Task: estimate the hybrid DFT (HSE06) result for Mn [R-3m] (+2% (0001) biaxial strain) (remark: doubtful: the cell may not be fully relaxed).
Answer: wavenumber of the lowest-lying optical phonon at the Brillouin zone centre (negative if imaginary) -59.37 cm^-1

Task: estimate the DFT-PBEsol result for As2Bi4GaIn5 [C2].
Answer: wavenumber of the lowest-lying optical phonon at the Brillouin zone centre (negative if imaginary) 23.16 cm^-1

Task: estimate the rVV10 result for Hf2S3TaTe3 [P3m1].
Answer: wavenumber of the lowest-lying optical phonon at the Brillouin zone centre (negative if imaginary) 17.62 cm^-1

Task: estimate the DFT-PBEsol result for NaGaSe2S [Cm] (remark: doubtful: it relaxed to a cell whose proportions differ from the given one's by over 8%).
Answer: wavenumber of the lowest-lying optical phonon at the Brillouin zone centre (negative if imaginary) -163.8 cm^-1

Task: estimate the PET-MAD-S 1.6 (machine-learned potential) result for Si6TaVW [Fmm2].
Answer: wavenumber of the lowest-lying optical phonon at the Brillouin zone centre (negative if imaginary) 124.9 cm^-1

Task: estimate the DFT (r2SCAN) result for C2NV3 [Immm] (+1% (001) biaxial strain).
Answer: wavenumber of the lowest-lying optical phonon at the Brillouin zone centre (negative if imaginary) -87.00 cm^-1

Q: What does rev-vdW-DF2 give for H2HfSe [R3m] (-1.5% (0001) biaxial strain)?
A: The wavenumber of the lowest-lying optical phonon at the Brillouin zone centre (negative if imaginary) is 168.1 cm^-1.

Task: estimate the PET-OMAD-S (machine-learned potential) result for Ir2PtTi3 [P4/mmm] (+2.4% (001) biaxial strain).
Answer: wavenumber of the lowest-lying optical phonon at the Brillouin zone centre (negative if imaginary) 56.38 cm^-1

Q: What does DFT-PBEsol give for KSbZn [P63/mmc]?
A: The wavenumber of the lowest-lying optical phonon at the Brillouin zone centre (negative if imaginary) is 37.78 cm^-1, the lattice thermal conductivity at 300 K, averaged over x, y and z is 2.836 W m⁻¹ K⁻¹, the κL,c(300 K) is 0.785 W m⁻¹ K⁻¹ and the κl,avg (300 K, no isotope scattering) is 2.889 W m⁻¹ K⁻¹.

Q: What does DFT (r2SCAN) give for Al4InN5 [Imm2]?
A: The wavenumber of the lowest-lying optical phonon at the Brillouin zone centre (negative if imaginary) is 127.6 cm^-1, the lattice thermal conductivity at 300 K, averaged over x, y and z is 83.11 W m⁻¹ K⁻¹ and the κl,avg (300 K, no isotope scattering) is 83.41 W m⁻¹ K⁻¹.

Q: What does PET-OMat-S+D3(BJ) (machine-learned potential) give for Sc2GaAlN4 [P4/mmm]?
A: The wavenumber of the lowest-lying optical phonon at the Brillouin zone centre (negative if imaginary) is 116.2 cm^-1.

Q: What does PET-OMat-S (machine-learned potential) give for GeSiW [Cmmm]?
A: The wavenumber of the lowest-lying optical phonon at the Brillouin zone centre (negative if imaginary) is 125.1 cm^-1.

Q: What does DFT-PBEsol give for Zr4In2BO [P-3m1]?
A: The wavenumber of the lowest-lying optical phonon at the Brillouin zone centre (negative if imaginary) is 60.65 cm^-1, the 300 K lattice-scattering resistivity in the basal plane is 36.69 uOhm cm, the 300 K lattice-scattering resistivity along c is 112.4 uOhm cm, the λ is 0.498 and the 300 K electron mean free path is 5.186 nm.

Task: estimate the vdW-DF3-opt2 result for WAl3 [Pm-3m] (on the lattice of TiAl3).
Answer: wavenumber of the lowest-lying optical phonon at the Brillouin zone centre (negative if imaginary) 168.2 cm^-1

Task: estimate the HISS result for Al5AuZr [P4/mmm].
Answer: wavenumber of the lowest-lying optical phonon at the Brillouin zone centre (negative if imaginary) 98.04 cm^-1

Task: estimate the DFT-PBEsol result for Cd2HgZn3S6 [P3m1] (+2% biaxial strain in the (10-10) plane).
Answer: wavenumber of the lowest-lying optical phonon at the Brillouin zone centre (negative if imaginary) 24.82 cm^-1